First-principles data

K2CoO3 (Cmcm)
functional: r2SCAN+U
unit cell volume: 358.8 Å³
number of atoms in the cell: 24

δ-MoN (P63mc)
functional: r2SCAN
unit cell volume: 161.4 Å³
number of atoms in the cell: 16
volume per atom: 10.09 Å³

CrIrSb4C6O6F26 (P1)
functional: r2SCAN+rVV10
unit cell volume (44 atoms): 657.8 Å³

La5C (R-3m)
functional: LDA
unit cell volume (hexagonal axes): 524.1 Å³
number of formula units Z: 3

TiW2 (I4/mmm)
functional: r2SCAN+SOC
unit cell volume (Z = 2): 95.60 Å³

Lu2NBi (P4/nmm)
functional: r2SCAN
unit cell volume (8 atoms): 174.4 Å³

V3Te3I (P3m1)
functional: r2SCAN+D4
unit cell volume: 182.7 Å³
number of formula units Z: 1
volume per atom: 26.10 Å³

Sr2HfGeO6 (Fm-3m)
functional: PBE
unit cell volume: 510.1 Å³
number of formula units Z: 4

ZnCN2 (I-4m2)
functional: r2SCAN
unit cell volume (8 atoms): 104.1 Å³

Ti2BiAs3 (Fmm2)
functional: r2SCAN
unit cell volume (Z = 4): 450.6 Å³

MgOs3B4 (Cmcm)
functional: r2SCAN
unit cell volume (32 atoms): 336.0 Å³
volume per atom: 10.50 Å³

LaPtNi4 (Cmmm)
functional: PBEsol
unit cell volume: 174.2 Å³
number of atoms in the cell: 12
volume per atom: 14.51 Å³